Simulation summary

We ran DFT (PBEsol) on Cd incorporated on the Al sublattice (site 2 of 2) in Ti12NiAl3 (#123) (1 in every 6 substituted) and found that its energy of substitution is 1.08 eV.

When Ti incorporated on the Mn sublattice in Mn2Pt9Sn (#123) (1 in every 4 substituted) is calculated with r2SCAN+rVV10, the N(E) within ~0.4 eV of EF is 0.605 states/eV per atom, the electron spin polarization in an energy window around EF is 15.83 %, the total spin moment ms of the cell is 14.74 μ_B and the largest single-site spin moment (m_max) is 4.212 μ_B.

We ran DFT (r2SCAN) on Ba2Pt6SnSi (C2/m) and found that its second-order elastic constant C11 is 150 GPa, its second-order elastic constant C12 is 84.6 GPa, its second-order elastic constant C13 is 82.6 GPa, its second-order elastic constant C22 is 158 GPa, its second-order elastic constant C23 is 77.5 GPa and its second-order elastic constant C33 is 160 GPa.

We ran DFT (r2SCAN) on alpha-aluminium fluoride (temp. 600 K) and found that its Λ_median of heat-carrying phonons is 4.5 nm, its median velocity of the phonons responsible for heat conduction is 3.5 km/s and its median relaxation time of heat-carrying phonons is 1.6 ps.

We ran DFT (r2SCAN) on HfSb (#194) and found that its mean atoms-in-molecules (AIM) charge on Hf is 1.42 e and its mean atoms-in-molecules (AIM) charge on Sb is -1.42 e.

When HfCuGa2 (P4/mmm) is calculated with DFT (r2SCAN), the bulk modulus K is 128 GPa.

When ordered Sn0.5Si0.5O2 (#47) is calculated with revTPSS, the calculated bandgap energy is 1.66 eV.

We ran DFT (r2SCAN) on the (010) surface of Hg2WO4 (C2/c) and found that its γ_surf is 0.23 J m⁻².